{"compound": "orthorhombic WO3", "space_group": "Pbcn, No. 60", "system": "holes", "method": "HSE06 with spin–orbit coupling", "thermopower at 300 K for a doping level of 1e+18 cm⁻³ [uV/K]": 750, "thermopower at 300 K for a doping level of 1e+19 cm⁻³ [uV/K]": 552, "thermopower at 300 K for a doping level of 1e+20 cm⁻³ [uV/K]": 355, "thermopower at 300 K for a doping level of 1e+21 cm⁻³ [uV/K]": 167}
{"compound": "ZnSn2F6", "space_group": "P21/c, No. 14", "system": "holes", "method": "HSE06 with spin–orbit coupling", "thermopower at 300 K for a doping level of 1e+18 cm⁻³ [uV/K]": 692, "thermopower at 300 K for a doping level of 1e+19 cm⁻³ [uV/K]": 494, "thermopower at 300 K for a doping level of 1e+20 cm⁻³ [uV/K]": 299, "thermopower at 300 K for a doping level of 1e+21 cm⁻³ [uV/K]": 126}
{"compound": "Ba4SrTe5", "space_group": "R-3m, No. 166", "system": "electrons", "method": "r2SCAN with spin–orbit coupling", "thermopower at 300 K for a doping level of 1e+18 cm⁻³ [uV/K]": -488, "thermopower at 300 K for a doping level of 1e+19 cm⁻³ [uV/K]": -292, "thermopower at 300 K for a doping level of 1e+20 cm⁻³ [uV/K]": -118, "thermopower at 300 K for a doping level of 1e+21 cm⁻³ [uV/K]": -32}
{"compound": "Cu3TaTeSe2S", "space_group": "Cm", "system": "electrons", "method": "r2SCAN with spin–orbit coupling", "thermopower at 300 K for a doping level of 1e+18 cm⁻³ [uV/K]": -627, "thermopower at 300 K for a doping level of 1e+19 cm⁻³ [uV/K]": -429, "thermopower at 300 K for a doping level of 1e+20 cm⁻³ [uV/K]": -237, "thermopower at 300 K for a doping level of 1e+21 cm⁻³ [uV/K]": -76}
{"compound": "Ca3Zr2O7", "space_group": "Cmcm, No. 63", "system": "electrons", "method": "HSE06 with spin–orbit coupling", "thermopower at 300 K for a doping level of 1e+18 cm⁻³ [uV/K]": -486, "thermopower at 300 K for a doping level of 1e+19 cm⁻³ [uV/K]": -291, "thermopower at 300 K for a doping level of 1e+20 cm⁻³ [uV/K]": -116, "thermopower at 300 K for a doping level of 1e+21 cm⁻³ [uV/K]": -30}
{"compound": "antifluorite Li2Te", "space_group": "Fm-3m", "system": "electrons", "method": "HSE06 with spin–orbit coupling", "thermopower at 300 K for a doping level of 1e+18 cm⁻³ [uV/K]": -457, "thermopower at 300 K for a doping level of 1e+19 cm⁻³ [uV/K]": -263, "thermopower at 300 K for a doping level of 1e+20 cm⁻³ [uV/K]": -98, "thermopower at 300 K for a doping level of 1e+21 cm⁻³ [uV/K]": -24}
{"compound": "YAgSn", "space_group": "P63mc, No. 186", "system": "electrons", "method": "HSE06 with spin–orbit coupling", "thermopower at 300 K for a doping level of 1e+18 cm⁻³ [uV/K]": -13, "thermopower at 300 K for a doping level of 1e+19 cm⁻³ [uV/K]": -13, "thermopower at 300 K for a doping level of 1e+20 cm⁻³ [uV/K]": -13, "thermopower at 300 K for a doping level of 1e+21 cm⁻³ [uV/K]": -13}
{"compound": "Sr4CaF10", "space_group": "I4/m", "system": "electrons", "method": "r2SCAN with spin–orbit coupling", "thermopower at 300 K for a doping level of 1e+18 cm⁻³ [uV/K]": -413, "thermopower at 300 K for a doping level of 1e+19 cm⁻³ [uV/K]": -222, "thermopower at 300 K for a doping level of 1e+20 cm⁻³ [uV/K]": -73}